First-principles data

r²SCAN, harmonic gives Ba2Rh12Sb7 (space group #174) a one-dimensional root-mean-square displacement of antimony at 298 K from r2SCAN of 0.0892 angstrom.